First-principles data

half-Heusler TaFeSb (F4̄3m) by DFT-r2SCAN -> electron density of states mass 0.80 m_e, effective density of conduction states at 300 K 1.8e+19 per cm³, distance to the next conduction band 0.27 eV, hole mass 0.99 m_e, hole density of states mass 4.0 m_e, effective density of valence states at 300 K 2e+20 per cm³